Computed values

r²SCAN+rVV10 run on orthorhombic Tl2InSn2Cl7 (Imm2) finished: shortest Sn–Cl bond length = 2.49 Å, shortest Tl–Cl bond length = 2.98 Å, shortest In–Cl bond length = 3.19 Å
PBEsol+DMFT at 600 K with a fixed double counting run on monoclinic FeCoGe2 (P21), double counting: fixed, bands: pbesol, kelvin: 600 finished: proportion of states on the magnetic ions at the poorer edge of the DMFT band gap, defined as 0 if the gap is absent or set by a broad band = 0.00 %, DMFT average long-lived local moment per Fe atom = 0.77 μB